DFT (r2SCAN) run on tetragonal CFeMgRh2 in P4/mmm, no. 123 finished: unscreened intraband plasma energy = 2.44 eV, minimum principal-axis bare plasma energy ħω_p,min = 2.10 eV, lowest plasmon energy ħω_pl = 16.15 eV, solar absorptance of an opaque sample = 46 %, luminous transmittance T_lum for a 10 nm thin film = 24 %, hyperbolic bandwidth = 0.00 eV
r²SCAN + spin-orbit coupling run on rhombohedral Co9La2Mg in R3m, no. 160 finished: magnetic anisotropy constant K = 2.16 MJ/m³, magneto-crystalline anisotropy energy E_MCA = 0.27 meV per magnetic atom, magnetocrystalline anisotropy field μ₀H_A = 6.4 T, magnetic hardness parameter = 1.93, theoretical limit of the magnetic energy product (BH)_max = 145 kJ/m³, spin contribution to the magnetization = 0.85 T
PBEsol+SOC run on monoclinic CrCuTe4 in P2/m, no. 10, lattice fixed to that of CrAuTe4 finished: magnetic moment per atom = 0.48 μB per atom
G0W0+BSE run on fluorite-type SrCl2 in Fm-3m, -2.4% biaxial strain in the (111) plane finished: lowest direct exciton binding energy = 0.761 eV, n(589 nm) with excitonic effects = 1.797 [observed: unstrained SrCl2 (Fm-3m): refractive index = 1.65 (at 589 nm)]
DFT-PBEsol run on hexagonal AsCaCdH in P63mc, no. 186 (remark: without LO-TO splitting) finished: maximum zone-center phonon frequency (no LO-TO splitting) = 1331 cm-1
r²SCAN+rVV10 shifted to the HSE06 gap run on NaAg2PSe4 in I-42m finished: theoretical optical absorption onset relative to E_g = 1.03 eV, optical absorption edge at 10 μm⁻¹ (direct transitions only) = 2.63 eV, linear absorption coefficient (direct transitions, 589 nm) = 0.0056 per μm, ideal solar conversion efficiency of a 0.5 micron thick PV cell without phonon-assisted absorption = 7.7 %
DFT (r2SCAN) run on cubic MoRhZr2 in Fm-3m, no. 225 finished: bulk modulus B = 168 GPa
DFT (r2SCAN) run on SrAu4Te in F-43m (remark: metallic, and in good metals electrons carry most of the heat) finished: K/μ = 4.09, v_l = 3.12 km s⁻¹, v_t = 1.34 km s⁻¹, average elastic wave velocity v_m = 1.51 km s⁻¹, Θ_D = 161 K, theoretical minimum κ_L = 0.41 W/m·K
DFT (r2SCAN) run on trigonal Ag4Al5Ni in P3m1, no. 156 finished: formation energy per atom = -0.09 eV/atom
DFT (r2SCAN) run on orthorhombic C7Mn2Y5 in Cmmm, no. 65 finished: bulk modulus B = 107 GPa
r²SCAN+U run on tetragonal AlCoGaO4 in P41, no. 76 finished: in-plane electron effective mass m*_ab = 0.35 m_e, electron effective mass along the c axis = 0.36 m_e
DFT-PBEsol run on HfAuCuAl in F-43m finished: mean density of states in a window of roughly ±0.2 eV centred on E_F = 0.320 states/eV per atom, ⟨v_F⟩ = 7.177 10⁵ m/s, VRH shear modulus G = 31.00 GPa, E_VRH = 87.12 GPa, elastic tensor component C11 = 173.7 GPa, elastic tensor component C12 = 143.2 GPa
r²SCAN+U run on RbSnMoF6 in Imma finished: energy offset ΔE to the next same-spin valence band = 0.18 eV
DFT (r2SCAN) run on rhombohedral Na8CmSi6O18 in R-3m, no. 166 finished: theoretical electronic band gap = 0.17 eV
DFT (r2SCAN) run on Ca2AlGeP in P21/m finished: K/μ = 1.84, v_l = 5.62 km s⁻¹, v_t = 3.16 km s⁻¹, average elastic wave velocity v_m = 3.51 km s⁻¹, Θ_D = 364 K, theoretical minimum κ_L = 0.80 W/m·K
DFT (r2SCAN) run on Sc2MgTiN in P4/mmm finished: mean atomic volume = 17.0 Å³/atom